Calculated properties

According to r²SCAN+D3(BJ), Zn₃P₂O₈ [P1̄] has a conventional cell volume of 143.1 Å³ and a number of atoms in the cell of 13.